Q: What does rev-vdW-DF2 give for Kr [P6₃/mmc, No. 194] (remark: doubtful: two programs disagree under rev-vdW-DF2)?
A: The volume of the unit cell is 91.04 Å³ and the number of atoms in the cell is 2.

Q: What does GGA-PBEsol give for Li3CeBi2 [C2/m]?
A: The volume of the unit cell is 274.7 Å³ and the number of formula units Z is 2.

Q: What does HSE give for Ta2O3 [R-3]?
A: The cell volume (hexagonal axes, Z = 12) is 814.2 Å³ and the volume per atom is 13.57 Å³.

Task: estimate the N12 result for CsRbC₂N₂ [Pmm2, No. 25].
Answer: unit cell volume 175.3 Å³ and number of formula units Z 1

Q: What does r²SCAN give for CaCrSb [P4/nmm, No. 129]?
A: The unit cell volume is 149.0 Å³, the number of atoms in the cell is 6 and the volume per atom is 24.83 Å³.

Task: estimate the GGA-PBEsol result for CsSbO₂ [C2/c, No. 15].
Answer: volume of the conventional unit cell 374.7 Å³ and number of formula units Z 4

Task: estimate the r²SCAN result for Y3Th2Si3 [P63/mcm].
Answer: conventional cell volume 415.7 Å³, number of atoms in the cell 16 and volume per atom 25.98 Å³

Task: estimate the r²SCAN+SOC result for Pt4AlGa3Ge4 [P-43m].
Answer: unit cell volume 210.3 Å³ and number of formula units Z 1

Task: estimate the GGA-PBEsol result for Cd₄HgSe₅ [I-4m2, No. 119].
Answer: unit cell volume 568.0 Å³, number of formula units Z 2 and volume per atom 28.40 Å³

Task: estimate the MACE-MPA-0 (machine-learned potential) result for TiCoCu2 [P4mm].
Answer: volume of the unit cell (Z = 1) 50.71 Å³ and volume per atom 12.68 Å³

Task: estimate the MACE-MPA-0 (machine-learned potential) result for Pd₅NiSi₃ [Amm2, No. 38].
Answer: conventional cell volume (Z = 2) 252.4 Å³

Task: estimate the r²SCAN result for Li₂Ru₂Ge₂B [Cmcm, No. 63].
Answer: unit-cell volume (Z = 4) 356.7 Å³

Task: estimate the r²SCAN result for Ag6GaSn [P4/mmm].
Answer: unit cell volume (Z = 1) 143.2 Å³

Q: What does r²SCAN give for Nb₃Al₄ [I4/mmm, No. 139]?
A: The unit cell volume (Z = 2) is 235.8 Å³.

Q: What does r²SCAN+rVV10 give for ZnAu₂(CN)₄ [C2/c, No. 15]?
A: The cell volume V is 1478 Å³ and the number of formula units Z is 8.

Task: estimate the PET-OMat-S (machine-learned potential) result for SnS₂ [Pa-3, No. 205].
Answer: unit cell volume 261.9 Å³ and number of atoms in the cell 12

Q: What does DFT-LDA give for Tl₃ClBr₂ [P-3m1, No. 164]?
A: The unit cell volume (Z = 1) is 193.8 Å³.

Q: What does r²SCAN+rVV10 give for Fr₂PdH₄ [I4/mmm, No. 139]?
A: The cell volume is 350.6 Å³, the number of formula units Z is 2 and the volume per atom is 25.04 Å³.

Task: estimate the r²SCAN result for CrVWO₆ [P4₂nm, No. 102].
Answer: unit-cell volume 187.7 Å³ and number of formula units Z 2

Q: What does r²SCAN give for LiTiIr₂ [P4/mmm, No. 123]?
A: The unit cell volume (4 atoms) is 53.44 Å³.

Task: estimate the MACE-MPA-0 (machine-learned potential) result for Ge2CO6 [C222].
Answer: cell volume V 240.9 Å³, number of atoms in the cell 18 and volume per atom 13.38 Å³

Task: estimate the r²SCAN result for PtCu₆Al [P-6m2, No. 187].
Answer: cell volume 98.80 Å³, number of atoms in the cell 8 and volume per atom 12.35 Å³

Task: estimate the r²SCAN result for Lu [P63/mmc].
Answer: cell volume 58.29 Å³, number of atoms in the cell 2 and volume per atom 29.14 Å³

Task: estimate the SevenNet-0 (machine-learned potential) result for Ir₂PtNiSi₄ [Pm, No. 6].
Answer: unit cell volume 114.3 Å³ and number of formula units Z 1